Computed values

Task: estimate the r²SCAN result for Sc₂Pt₂InGa₃ (space group Cm).
Answer: optical dielectric constant (real part, 633 nm) 0.62 and imaginary part of the dielectric function at 633 nm 21